{"compound": "trigonal MoSSe", "space_group": "P-3m1", "system": "2D sheet, 3 ML", "method": "PBE+D3(BJ)", "cleavage energy [J/m²]": 0.57}
{"compound": "rhombohedral GaTe", "space_group": "R3m", "system": "2D sheet, 1-layer slab", "method": "DFT-LDA", "cleavage energy [J/m²]": 0.16}
{"compound": "hexagonal BN", "space_group": "P-6m2", "system": "2D sheet, 4 ML", "method": "DFT-LDA", "cleavage energy [J/m²]": 0.17}
{"compound": "CdI2-type HfS2", "system": "2D sheet, 2 ML", "method": "PBE+D3(BJ)", "cleavage energy [J/m²]": 0.41}
{"compound": "rhombohedral Ga2TeSe", "space_group": "R3m", "system": "2D sheet, 2 ML", "method": "PET-OMat-S+D3(BJ) (machine-learned potential)", "cleavage energy [J/m²]": 0.31}
{"compound": "monoclinic In5GaSe6", "space_group": "Cm", "system": "2D sheet, 2 ML", "method": "r2SCAN+D3(BJ)", "cleavage energy [J/m²]": 0.26}
{"compound": "tetragonal ZrSiTe", "space_group": "P4/nmm", "system": "2D sheet, 1-layer slab", "method": "r2SCAN+D3(BJ)", "cleavage energy [J/m²]": 0.51}
{"compound": "monoclinic ZrTiTe4", "space_group": "P2/m", "system": "2D sheet, 2 ML", "method": "PBE+D3(BJ)", "cleavage energy [J/m²]": 0.63}
{"compound": "rhombohedral InGaSSe", "space_group": "R3m", "system": "2D sheet, 1-layer slab", "method": "PBE+D3(BJ)", "cleavage energy [J/m²]": 0.31}
{"compound": "InGaSe2", "space_group": "P63mc", "system": "sheet, 3 layers", "method": "PBE+D3(BJ)", "cleavage energy [J/m²]": 0.31}
{"compound": "rhombohedral InSbTe3", "space_group": "R3m", "system": "2D sheet, 1-layer slab", "method": "PBE+D3(BJ)", "cleavage energy [J/m²]": 0.46}
{"compound": "monoclinic Ta2PdS6", "space_group": "C2/m", "system": "2D sheet, 2 ML", "method": "PBE+D3(BJ)", "cleavage energy [J/m²]": 0.55}
{"compound": "monoclinic SnGeS4", "space_group": "P2/m", "system": "2D sheet, 1-layer slab", "method": "PET-OMat-S+D3(BJ) (machine-learned potential)", "cleavage energy [J/m²]": 0.31}
{"compound": "Y2Bi2Se3Te3", "space_group": "Cm", "system": "sheet, 1 layer", "method": "PBE+D3(BJ)", "cleavage energy [J/m²]": 0.45}
{"compound": "InGaS2", "space_group": "R3m", "system": "sheet, 1 layer", "method": "PET-OMAD-S+D3(BJ) (machine-learned potential)", "cleavage energy [J/m²]": 0.46}
{"compound": "hexagonal TiSSe", "space_group": "P63mc", "system": "2D sheet, 3 ML", "method": "PBE+D3(BJ)", "cleavage energy [J/m²]": 0.52}